Computed values

When orthorhombic Sc3AlGe2 (#71) is calculated with DFT-r2SCAN, the states at the Fermi level is 0.57 per eV per atom.

We ran DFT-r2SCAN on hexagonal Ti3Ni2Ga3 (#189) and found that its states at the Fermi level is 0.64 per eV per atom.